Calculated properties

NiGaAlO4 (Imma), at a temperature of 600 K; r2SCAN+U; median mean free path (MFP) of heat-conducting phonons: 61 nm; thermal-conductivity-weighted median phonon group velocity: 4.4 km s⁻¹; median relaxation time of heat-carrying phonons: 13 ps
NiTiF6 (R-3), at 300 K; r2SCAN+U; median mean free path (MFP) of heat-conducting phonons: 16 nm; thermal-conductivity-weighted median phonon group velocity: 2.9 km s⁻¹; median relaxation time of heat-carrying phonons: 5.2 ps
CuCoPtS4 (Imma), at a temperature of 300 K; r2SCAN; median mean free path (MFP) of heat-conducting phonons: 170 nm; thermal-conductivity-weighted median phonon group velocity: 2.9 km s⁻¹; median relaxation time of heat-carrying phonons: 55 ps
perovskite lanthanum indium oxide, at a temperature of 300 K; r2SCAN; median mean free path (MFP) of heat-conducting phonons: 39 nm; thermal-conductivity-weighted median phonon group velocity: 2.6 km s⁻¹; median relaxation time of heat-carrying phonons: 12 ps
Cu2MnCr3Se8 (R-3m), at 600 K; r2SCAN; median mean free path (MFP) of heat-conducting phonons: 43 nm; thermal-conductivity-weighted median phonon group velocity: 2.2 km s⁻¹; median relaxation time of heat-carrying phonons: 16 ps
Ba2CuTaO6 (Fm-3m), at a temperature of 600 K; r2SCAN; median mean free path (MFP) of heat-conducting phonons: 15 nm; thermal-conductivity-weighted median phonon group velocity: 2.9 km s⁻¹; median relaxation time of heat-carrying phonons: 4.7 ps
perovskite YTiO3 (Pnma), at 600 K; r2SCAN+U; median mean free path (MFP) of heat-conducting phonons: 12 nm; thermal-conductivity-weighted median phonon group velocity: 3.4 km s⁻¹; median relaxation time of heat-carrying phonons: 3.4 ps
barium aluminum borate difluoride (P63/m), at a temperature of 600 K; r2SCAN; median mean free path (MFP) of heat-conducting phonons: 5.0 nm; thermal-conductivity-weighted median phonon group velocity: 2.5 km s⁻¹; median relaxation time of heat-carrying phonons: 2.2 ps
lithium ytterbium polyphosphate (C2/c), at a temperature of 600 K; r2SCAN; median mean free path (MFP) of heat-conducting phonons: 6.0 nm; thermal-conductivity-weighted median phonon group velocity: 2.8 km s⁻¹; median relaxation time of heat-carrying phonons: 2.2 ps
BiFeO4 (I41md), at a temperature of 300 K; r2SCAN+U; median mean free path (MFP) of heat-conducting phonons: 48 nm; thermal-conductivity-weighted median phonon group velocity: 2.8 km s⁻¹; median relaxation time of heat-carrying phonons: 15 ps
lithium tellurite (C2/c), at a temperature of 300 K; r2SCAN+rVV10; median mean free path (MFP) of heat-conducting phonons: 25 nm; thermal-conductivity-weighted median phonon group velocity: 2.3 km s⁻¹; median relaxation time of heat-carrying phonons: 11 ps
MgZrSe3 (P21/m), at 600 K; r2SCAN+rVV10; median mean free path (MFP) of heat-conducting phonons: 11 nm; thermal-conductivity-weighted median phonon group velocity: 2.1 km s⁻¹; median relaxation time of heat-carrying phonons: 4.7 ps
Ruddlesden-Popper bilayer calcium ruthenate, at a temperature of 600 K; r2SCAN; median mean free path (MFP) of heat-conducting phonons: 17 nm; thermal-conductivity-weighted median phonon group velocity: 3.4 km s⁻¹; median relaxation time of heat-carrying phonons: 4.0 ps
murdochite-type Ni6MnO8 (Fm-3m), at 600 K; r2SCAN+U; median mean free path (MFP) of heat-conducting phonons: 46 nm; thermal-conductivity-weighted median phonon group velocity: 3.7 km s⁻¹; median relaxation time of heat-carrying phonons: 12 ps
Ba2AlSbO6 (Fm-3m), at a temperature of 300 K; r2SCAN; median mean free path (MFP) of heat-conducting phonons: 60 nm; thermal-conductivity-weighted median phonon group velocity: 3.7 km s⁻¹; median relaxation time of heat-carrying phonons: 12 ps
Y4CoCr3O12 (P-1), at 600 K; r2SCAN+U; median mean free path (MFP) of heat-conducting phonons: 28 nm; thermal-conductivity-weighted median phonon group velocity: 3.8 km s⁻¹; median relaxation time of heat-carrying phonons: 6.3 ps